Simulation summary

| Compound | Space group | System | Functional | Remark | Result |
|---|---|---|---|---|---|
| Ca4Nb2O9 | P21/c | V_O center, site 4e at 0.15 0.67 0.6 | r2SCAN with HSE06 band edges | further charges may be stable; By its imaginary polar vibration the perfect crystal would distort at 0 K, and these numbers are for the undistorted form | zero-phonon transition energy for hole capture by the q = +1 defect 3.79 eV; Franck-Condon shift d_FC for capture of a hole by a center of charge +1 0.96 eV; average phonon energy for hole capture in charge state +1 78 meV; lower limit of the Huang-Rhys parameter for hole capture at q = +1 12.2; classical barrier for nonradiative hole capture in charge state +1 2.10 eV; emission peak energy for radiative hole capture in charge state +1 2.83 eV |
| ZnSiAsP | Cc | - | r2SCAN | - | pressure derivative of the band gap -25.6 meV/GPa; calculated derivative of the band gap with respect to ln V 2.18 eV; calculated volume deformation potential of the minimum direct band gap 2.18 eV; K 85.1 GPa |
| Cs2Ag3Br5 | C2/m | - | r2SCAN+rVV10 | - | mean net atomic charge of Cs from Bader analysis 0.84 e; mean net atomic charge of Ag from Bader analysis 0.48 e; mean net atomic charge of Br from Bader analysis -0.62 e |
| Ba2VN3 | Cmce | (010)-oriented surface, Ba termination above N, from the bulk band edges | HSE06 | - | surface ionization energy 2.32 eV |
| CuC4H4O4·H2O | Pmn21 | - | r2SCAN+U+rVV10 | - | sliding energy barrier 14.99 meV Å⁻²; sliding barrier ΔE_slide (larger value if there are two inequivalent gaps) 14.99 meV Å⁻² |
| V3RuNi3Si5 | R3m | - | PBEsol | - | mean atomic volume 13.7 Å³/atom |
| GaN | - | F_N–Sc_Ga center | HSE06 | - | E(0/2+) - E_VBM 2.58 eV; E_CBM - E(0/2+) 0.62 eV |
| KGaZrCl6 | P42nm | - | r2SCAN+rVV10 shifted to the HSE06 gap | - | long-wavelength refractive index 1.84; electronic dielectric constant 3.38; n(589 nm) 1.91; birefringence in the long-wavelength limit 0.055; birefringence at 589 nm 0.077; Abbe no. 14 |
| Cr2GaC | R-3m | double counting: fixed, bands: r2scan, kelvin: 600 | r2SCAN+DMFT at 600 K with a fixed double counting | - | relative DMFT spectral weight of the magnetic ions at the poorer gap edge (taken as 0 for no gap or a gap set by a wide band) 0.00 % |
| MgTi2O2(PO4)2 | P21/c | N_O center, site 4e at 0.26 0.51 0.18 | r2SCAN with HSE06 band edges | - | E(0/1+) - E_VBM 1.50 eV; E_CBM - E(0/1+) 3.56 eV; E(1-/0) - E_VBM 2.32 eV; E_CBM - E(1-/0) 2.74 eV |
| DyVO4 | I41/amd | - | r2SCAN | - | average electron effective mass 1.20 m_e |
| Sr2CaUO6 | P21/c | - | HSE06 | - | electronic dielectric constant 3.58; RI 1.89; refractive index anisotropy (Δn) 0.023; normal-incidence reflectance below the band gap 0.095; electronic polarisability 16.8 Å³ per formula unit |